Calculated properties

## CdZnI₄ in I4̄
r2SCANh results
V/N: 42 Å^3/atom